Calculated properties

Formula & Space group & Theory & Result \\
\hline
Ba2AlGa3O8 & P1 & MACE-MPA-0 (machine-learned potential) & unit cell volume 228.0 Å³; number of formula units Z 1 \\
GdLi$_{2}$Au$_{3}$ & P4/mmm, #123 & PBEsol+U & unit cell volume (Z = 1) 105.1 Å³ \\
Hf4Pb2C3 & P-6m2 & r²SCAN & unit cell volume (Z = 2) 308.5 Å³ \\
AlMo(BO$_{3}$)$_{2}$ & R-3, #148 & HSE & unit cell volume (hexagonal axes) 266.7 Å³; number of atoms in the cell 30; volume per atom 8.890 Å³ \\
CaAl$_{4}$As$_{4}$S & P3m1, #156 & r²SCAN & unit cell volume 1835 Å³; number of formula units Z 8 \\
TaNiCu & P-6m2, #187 & r²SCAN & unit cell volume (3 atoms) 39.33 Å³ \\
BaCaOTe & P63mc & r²SCAN & unit cell volume 248.3 Å³; number of atoms in the cell 8; volume per atom 31.04 Å³ \\
TiPt$_{2}$S$_{5}$Se & Cm, #8 & PET-OMat-S+D3(BJ) (machine-learned potential) & unit cell volume (Z = 2) 330.0 Å³ \\